Computed values

r2SCAN+rVV10 predicts that C13H9CoN5O5 in C2/c has a magnetic moment on the cobalt atom of 2.55 μB.
r²SCAN predicts that NaSr<sub>3</sub>RuO<sub>6</sub> in No. 167 (at 300 kelvin) has a frequency below which phonons contribute 50% of κ<sub>L</sub> in 100 nm grains of 80 cm^-1 and a frequency below which phonons contribute 90% of κ<sub>L</sub> in 100 nm grains of 192 cm^-1.
GW (G0W0 from HSE06) predicts that InMnVF<sub>6</sub> in No. 149 (uniaxial strain ε = -1.2% along [11-20]) has a calculated bandgap of 5.78 eV.
PBEsol gives a (10-10) slab of Cu<sub>2</sub>Al (approximately 11 Å thick, {211} in cubic notation) a work function Φ of 4.53 eV.
HISS predicts that In<sub>2</sub>Al<sub>2</sub>As<sub>3</sub>Sb in No. 160 (uniaxial strain ε = +2% along [1-100]) has a volume of 26.9 A^3/atom.
r²SCAN gives ThSi in No. 62 a 6d-projected electron count per Th site in the occupied bands of 2.9, an occupied Th 6d band centre relative to E<sub>F</sub> of -2.15 eV, a 5f-projected electron count per Th site in the occupied bands of 0.4, an occupied Th 5f band centre relative to E<sub>F</sub> of -1.67 eV, a 3p-projected electron count per Si site in the occupied bands of 2.7 and an occupied Si 3p band centre relative to E<sub>F</sub> of -2.83 eV.
r²SCAN predicts that Sc<sub>2</sub>HfIr<sub>2</sub> in No. 164 (+2.25% strain along the [11-20] axis, no transverse cell relaxation) has a frequency of the lowest Γ-point optical mode (negative values denote imaginary frequencies) of 114.0 cm^-1.
PBEsol gives Sr<sub>2</sub>CaIrSe<sub>6</sub> in No. 14 a mean density of states in a window of roughly ±0.4 eV centred on E<sub>F</sub> of 0.398 states/eV per atom.
N12 gives a neutral Co antisite on the Se site (next to 1 Co and 3 Cr) in InCr<sub>4</sub>CoSe<sub>8</sub> in No. 216 (28-site supercell) (remark: doubtful) a mean density of states in a window of roughly ±0.4 eV centred on E<sub>F</sub> of 0.508 states/eV per atom, a degree of spin polarisation around E<sub>F</sub> of 60.65 %, a net spin magnetic moment per cell of 18.48 μB and a highest spin moment of any atom of 2.836 μB.
r2SCAN+U gives Mg<sub>14</sub>CoVO<sub>16</sub> in No. 47 (at 300 kelvin) an ω at 50% κ<sub>ph</sub> accumulation of 93 cm^-1 and an ω at 90% κ<sub>ph</sub> accumulation of 314 cm^-1.
r2SCAN+rVV10 predicts that ScSbTe<sub>3</sub> in No. 62 has a formation energy per atom of -0.76 eV atom⁻¹.
LDA predicts that Zr<sub>2</sub>SiGeO<sub>8</sub> in No. 82 has an enthalpy of mixing ΔH<sub>mix</sub> from the I41/a end members ZrGeO<sub>4</sub> and ZrSiO<sub>4</sub> of 5.437 meV per atom.
r2SCAN+rVV10 predicts that GaAlSb2 in P-4m2 (at 300 K) has a third-order force as a percentage of the second-order force for classical thermal displacements of 16, a 100 × τ<sub>4ph</sub>⁻¹/τ<sub>total</sub>⁻¹ for heat-carrying modes of 21 and a coherences' conductivity κ<sub>C</sub> as a percentage of total lattice thermal conductivity of 0.00.
r2SCAN+rVV10 predicts that AlSb in No. 216 has a calculated bandgap of 1.44 eV. When it is measured, the band gap is 1.65 eV (zincblende).
HSE06 gives CoSO<sub>3</sub>·5H<sub>2</sub>O in No. 1 a calculated smallest direct gap of 4.89 eV.
r²SCAN gives Mg<sub>2</sub>Ga<sub>5</sub> in No. 12 an elastic constant C<sub>11</sub> of 79.3 GPa, an elastic constant C<sub>12</sub> of 49.4 GPa, an elastic constant C<sub>13</sub> of 45.9 GPa, an elastic constant C<sub>22</sub> of 72.3 GPa, an elastic constant C<sub>23</sub> of 52.1 GPa and an elastic constant C<sub>33</sub> of 69.5 GPa.
r2SCAN+U+rVV10 predicts that Cr<sub>2</sub>XeF<sub>10</sub> in No. 2 has an E<sub>exf</sub> of 17.4 meV Å⁻², an energy of exfoliation of 31 meV per atom and an ionization potential of the 2D sheet of 7.83 eV.
r²SCAN predicts that CaAu(SeO<sub>3</sub>)<sub>2</sub> in No. 15 has a density of states effective mass for electrons of 14 m_e, an effective DOS N<sub>c</sub> (T = 300 K) of 1.3e+21 cm^-3, a separation between the lowest conduction band and the next one of the same spin of 0.00 eV, a hole DOS effective mass of 19 m_e, a N<sub>V</sub> (300 K) of 2.1e+21 cm^-3 and a VB1–VB2 splitting in the spin channel of the VBM of 0.00 eV.
r2SCAN+rVV10 with HSE06 band edges predicts that the tetragonal ZnSiAs<sub>2</sub> (110)/tetragonal AgGaS<sub>2</sub> (110) heterojunction, coincidence cell 2 (remark: this method missed its lab check) has a hole barrier from the film into the substrate of 0.95 eV and an electron barrier from the substrate into the film of 0.37 eV.
r²SCAN gives paramelaconite (Cu<sub>4</sub>O<sub>3</sub>) (at 600 kelvin) a κ<sub>lat</sub> (a axis) of 7.1 W/(m·K), a κ<sub>L</sub>,b of 7.1 W/(m·K) and a c-axis phonon thermal conductivity k<sub>ph</sub> of 5.7 W/(m·K).
r²SCAN predicts that the (001) facet of CaCo<sub>2</sub>P<sub>2</sub> in No. 139 (terminated by P over 2 Co) has a work function Φ of 5.07 eV.
r²SCAN gives cubic double perovskite Sr<sub>2</sub>CrReO<sub>6</sub> a Curie temperature T<sub>C</sub> of 691 K, a T<sub>ord</sub> (mean field) of 821 K, a Weiss temperature of 821 K and a width of the magnon spectrum of 231 meV. In the lab, Sr2CrReO6 (ordered double perovskite) shows a Curie temperature of 635 K.
r2SCAN+rVV10 gives Ag<sub>2</sub>Cd<sub>3</sub>Cl<sub>8</sub> in No. 12 a hole effective mass m<sub>h</sub>* at 2° from the (100) normal of 3.5 m_e, a hole effective mass at 2° from the c axis of 8.8 m_e and a b-axis hole mass m<sub>h</sub>,b of 9.5 m_e.
r2SCAN with HSE06 band edges predicts that Co replacing Li in Li<sub>8</sub>Nb<sub>2</sub>O<sub>9</sub> in No. 2 (2i Wyckoff site with reduced coordinates (0.29, 0.63, 0.05)) (remark: further charges may be stable) has a (+4/+3) thermodynamic transition level above the valence band edge of 0.48 eV, a (+4/+3) thermodynamic transition level below the conduction band edge of 4.46 eV, a (+3/+2) thermodynamic transition level above the valence band edge of 1.26 eV, a (+3/+2) thermodynamic transition level below the conduction band edge of 3.68 eV, a (+2/+1) thermodynamic transition level above the valence band edge of 2.45 eV and a (+2/+1) thermodynamic transition level below the conduction band edge of 2.48 eV.
r²SCAN gives SrLaN<sub>2</sub> in No. 12 an intraband plasma frequency of 1.18 eV, a root-mean-square Fermi velocity of 2.24 ×10⁵ m/s, a ρ·λ of 85.7 ×10⁻¹⁶ Ω m², a lowest free-carrier plasma energy of 0.78 eV, a maximum Drude plasma frequency of 1.54 eV and a figure of merit ρλ along the optimal transport axis of 50.2 ×10⁻¹⁶ Ω m².
r2SCAN+rVV10 gives La<sub>5</sub>Bi<sub>4</sub>S in No. 71 a R at λ = 450 nm of 37 %, a R at λ = 550 nm of 36 %, a R at λ = 633 nm of 36 % and a R at λ = 650 nm of 36 %.
PBEsol gives W<sub>2</sub>AgRh in No. 25 a VRH Poisson's ratio of 0.322, a longitudinal wave speed c<sub>L</sub> in a polycrystal of 5.104 km s⁻¹, an isotropic aggregate V<sub>S</sub> of 2.617 km s⁻¹ and a Debye temperature from elastic wave velocities of 353.4 K.
r²SCAN predicts that CrTiN in No. 129 has a CIELAB lightness of 77, a CIELAB a* of 1, a CIELAB b* of -1 and a CIE 1976 a,b chroma of 2.
PBEsol predicts that LuPd<sub>2</sub>Cu<sub>2</sub> in No. 65 has a formation energy per atom of -0.54 eV atom⁻¹.
r²SCAN predicts that CaMg<sub>2</sub>Ge<sub>2</sub> in No. 139 has a bulk modulus K of 53 GPa.
PBEsol predicts that the (0001) facet of hexagonal NbSi<sub>2</sub> has a specific surface energy of 2.51 J/m².
r2SCAN+rVV10 with HSE06 band edges gives the rhombohedral RbLaSe<sub>2</sub> (10-14)/tetragonal SnF<sub>4</sub> (001) heterojunction a hole barrier from the film into the substrate of 5.39 eV and an electron barrier from the substrate into the film of 2.71 eV.